At the the study of a defect (r²SCAN+rVV10, against HSE06's band edges) level, a substitutional P impurity at the S site ($\mathrm{P_{S}}$) in Mg$_3$Al$_4$As$_6$S$_8$Br$_2$ in No. 164 shows a defect formation energy E$_f$ (E$_F$ at midgap, most favorable chemical potentials) of 0.42 eV.

According to the study of a defect (r²SCAN+rVV10, against HSE06's band edges), N at an interstitial site ($\mathrm{N_{i}}$) in wurtzite-stannite Ag$_2$HgSnS$_4$ has a defect formation energy E$_f$ (E$_F$ at midgap, most favorable chemical potentials) of 3.40 eV and an interstitial formation energy at mid-gap (elemental reference) of 2.37 eV.